{"formula": "B1 cadmium(II) telluride", "xc": "DFT (LDA)", "cell volume V (Z = 4) [Å³]": 213.1}
{"formula": "VTi3Si4", "sg": "No. 6", "xc": "DFT-PBE", "cell volume V (Z = 1) [Å³]": 116.7}
{"formula": "Ti12InMg3N12S6", "sg": "No. 162", "xc": "DFT-r2SCAN", "unit-cell volume [Å³]": 430.1, "number of formula units Z": 1}
{"formula": "HfSc2Zn", "sg": "No. 123", "xc": "rVV10", "volume of the conventional unit cell [Å³]": 83.96, "number of atoms in the cell": 4}